[HSEsol] Cs2CuAuCl2Br4(1 0 0) (space group I4/mmm), 3.7 Å film: theoretical bandgap = 1.5 eV